* spinel MgGa2O4: r2SCAN maximum phonon wavenumber 723 1/cm, frequency of the highest longitudinal optical (LO) mode at the Γ point 709 1/cm, mean vibrational frequency 392 1/cm, Debye temperature from the mean phonon frequency 752 K, widest gap in the phonon density of states 11 1/cm, E_ZPE 72.9 meV/atom
* rhombohedral Bi2Se2S (space group R-3m): r2SCAN+rVV10 maximum phonon wavenumber 251 1/cm, frequency of the highest longitudinal optical (LO) mode at the Γ point 249 1/cm, mean vibrational frequency 115 1/cm, Debye temperature from the mean phonon frequency 221 K, widest gap in the phonon density of states 0 1/cm, E_ZPE 21.4 meV/atom
* orthorhombic ordered Sr0.5Ca0.5Al2O4 (space group Imm2): r2SCAN maximum phonon wavenumber 975 1/cm, frequency of the highest longitudinal optical (LO) mode at the Γ point 975 1/cm, mean vibrational frequency 434 1/cm, Debye temperature from the mean phonon frequency 832 K, widest gap in the phonon density of states 0 1/cm, E_ZPE 80.6 meV/atom
* orthorhombic CsB3O5 (space group P2_12_12_1): r2SCAN maximum phonon wavenumber 1533 1/cm, frequency of the highest longitudinal optical (LO) mode at the Γ point 1533 1/cm, mean vibrational frequency 625 1/cm, Debye temperature from the mean phonon frequency 1200 K, widest gap in the phonon density of states 141 1/cm, E_ZPE 116.3 meV/atom
* rhombohedral SrFeF6 (space group R-3m): r2SCAN+U (remark: has imaginary modes; may be too low, without LO-TO splitting) maximum phonon wavenumber 621 1/cm
* orthorhombic LaSeCl (space group Pnma): r2SCAN+rVV10 maximum phonon wavenumber 261 1/cm, frequency of the highest longitudinal optical (LO) mode at the Γ point 261 1/cm, mean vibrational frequency 142 1/cm, Debye temperature from the mean phonon frequency 273 K, widest gap in the phonon density of states 0 1/cm, E_ZPE 26.5 meV/atom
* tetragonal Ca3BN3 (space group P4/mmm): r2SCAN maximum phonon wavenumber 1774 1/cm, frequency of the highest longitudinal optical (LO) mode at the Γ point 1774 1/cm, mean vibrational frequency 400 1/cm, Debye temperature from the mean phonon frequency 767 K, widest gap in the phonon density of states 625 1/cm, E_ZPE 74.3 meV/atom
* orthorhombic Ca2FeGaO5 (space group Pnma): r2SCAN+U maximum phonon wavenumber 747 1/cm, mean vibrational frequency 332 1/cm, Debye temperature from the mean phonon frequency 636 K, widest gap in the phonon density of states 0 1/cm, E_ZPE 61.7 meV/atom, gravimetric heat capacity at constant volume (298 K) 0.623 J/g·K
* monoclinic C14H14CdN4S2 (space group P2_1/c): r2SCAN+rVV10 maximum phonon wavenumber 3186 1/cm, mean vibrational frequency 1073 1/cm, Debye temperature from the mean phonon frequency 2059 K, widest gap in the phonon density of states 876 1/cm, E_ZPE 199.6 meV/atom, gravimetric heat capacity at constant volume (298 K) 0.874 J/g·K
* orthorhombic CuCo3Sn2S8 (space group Imm2): r2SCAN (remark: may be too low, without LO-TO splitting) maximum phonon wavenumber 398 1/cm
* Zn3WN4 (space group I-42m): r2SCAN maximum phonon wavenumber 890 1/cm, mean vibrational frequency 368 1/cm, Debye temperature from the mean phonon frequency 705 K, widest gap in the phonon density of states 148 1/cm, E_ZPE 68.4 meV/atom, gravimetric heat capacity at constant volume (298 K) 0.343 J/g·K
* rhombohedral ZnInF6 (space group R-3): r2SCAN (remark: may be too low, without LO-TO splitting) maximum phonon wavenumber 563 1/cm